Calculated properties

Compound, Space group, Case, Method, Remark, Result
Zn₂TeSe, #156, "tellurium-on-zinc antisite (Te_{Zn}), site 1b at 1/3 2/3 0.47", r²SCAN+rVV10 with HSE06 band edges, -, transition level above valence band (+2/+1) 0.16 eV; transition level below conduction band (+2/+1) 1.34 eV; transition level above valence band (+1/0) 0.58 eV; transition level below conduction band (+1/0) 0.92 eV; transition level above valence band (0/-1) 1.00 eV; transition level below conduction band (0/-1) 0.50 eV
tetragonal strontium zirconate, -, interstitial oxygen (Oᵢ), HSE06 hybrid DFT, "further charges may be stable; The perfect crystal gains by a distortion that a defect or a carrier set off in another calculation, so it is probably unstable at 0 K, and these numbers are for the undistorted form", transition level above valence band (+2/0) 0.55 eV; transition level below conduction band (+2/0) 4.67 eV; transition level above valence band (0/-2) 2.50 eV; transition level below conduction band (0/-2) 2.72 eV
PtGeSe, #29, arsenic replacing selenium (As_{Se}), r²SCAN with HSE06 band edges, -, transition level above valence band (0/-1) 0.01 eV; transition level below conduction band (0/-1) 0.85 eV
LaAgOS, P4/nmm, S vacancy, r²SCAN with HSE06 band edges, "further charges may be stable; The perfect crystal gains by a distortion that a defect or a carrier set off in another calculation, so it is probably unstable at 0 K, and these numbers are for the undistorted form", transition level above valence band (+2/+1) 0.84 eV; transition level below conduction band (+2/+1) 1.53 eV; transition level above valence band (+1/0) 0.84 eV; transition level below conduction band (+1/0) 1.53 eV
CaSiN2, Pbca, "Li on Ca's site, site 8c at 0.24 0.51 0.57", HSE06 hybrid DFT, further charges may be stable, transition level above valence band (0/-1) 0.31 eV; transition level below conduction band (0/-1) 4.43 eV
AlGaO₃, #155, "nitrogen replacing oxygen (N_{O}), site 9e at 0.71 0 0.5", r²SCAN with HSE06 band edges, further charges may be stable, transition level above valence band (+3/+2) 1.07 eV; transition level below conduction band (+3/+2) 4.96 eV; transition level above valence band (+2/+1) 1.26 eV; transition level below conduction band (+2/+1) 4.76 eV; transition level above valence band (+1/0) 1.31 eV; transition level below conduction band (+1/0) 4.72 eV
Ga2Te3, Cc, interstitial H, r²SCAN+rVV10 with HSE06 band edges, -, transition level above valence band (+1/-1) 0.69 eV; transition level below conduction band (+1/-1) 0.66 eV
BiSbTe3, P2/m, interstitial Te, HSE06 hybrid DFT, -, transition level above valence band (+4/0) 0.12 eV; transition level below conduction band (+4/0) 0.53 eV
HZO, #7, "aluminum-tungsten pair (Al_{Hf}–W_{Hf}), an ordered alloy", r2SCAN meta-GGA, some electrons of Al_Hf–W_Hf(-4) may be the host's own; Al_Hf–W_Hf(-4) may not be converged, transition level above valence band (-2/-4) 4.27 eV
Ga₂CuAsTe₂, #119, copper-on-gallium antisite (Cu_{Ga}), r²SCAN+rVV10 with HSE06 band edges, further charges may be stable, transition level above valence band (0/-1) 0.07 eV; transition level below conduction band (0/-1) 0.87 eV; transition level above valence band (-1/-2) 0.34 eV; transition level below conduction band (-1/-2) 0.60 eV
columbite-type MgV2O6, Pbcn, Al on Mg's site, HSE06 hybrid DFT, further charges may be stable, transition level above valence band (+1/0) 2.42 eV; transition level below conduction band (+1/0) 1.14 eV
Bi2MgO4, C2/m, "F on O's site, site 4i at 0.38 0 0.55", r²SCAN with HSE06 band edges, -, transition level above valence band (+1/0) 3.02 eV; transition level below conduction band (+1/0) 0.21 eV; transition level above valence band (0/-1) 3.10 eV